DFT results

Within r2SCAN meta-GGA, a disordered solid solution of HfxSc1−xB2 (x = 0.25) (P6/mmm) is found to have an energy of mixing of -5.6 meV atom⁻¹, a ΔH_mix/[x(1 − x)] of -0.089 eV per shared site, a mass per unit volume of 5.54 g cm⁻³ and a relative volume of mixing ΔV_mix/V_Vegard of -0.1 %.

A disordered solid solution of WxZr1−xS2 (x = 0.65) (R3m) was studied in r2SCAN+rVV10, where its energy of mixing equals 78.2 meV atom⁻¹, its ΔH_mix/[x(1 − x)] equals 1.031 eV per shared site, its net spin magnetic moment per atom equals 0.00 μ_B/atom, its mass per unit volume equals 6.12 g cm⁻³ and its relative volume of mixing ΔV_mix/V_Vegard equals -0.8 %.